Crystal & Symmetry & Theory & Result \\
\hline
Ge2SbGaS5 & P3m1 & rev-vdW-DF2 & unit cell volume (Z = 1) 186.6 Å³; volume per atom 20.74 Å³ \\
Ba2Ca2MgSi2N6 & C2/c & r²SCAN & unit cell volume (Z = 4) 795.6 Å³; volume per atom 15.30 Å³ \\
BiAuO3 & Ama2 & SevenNet-l3i5 (machine-learned potential) & unit cell volume (Z = 4) 309.6 Å³; volume per atom 15.48 Å³ \\
Ra3Pr4O9 & R3 & r²SCAN & unit cell volume (hexagonal axes, 48 atoms) 955.2 Å³ \\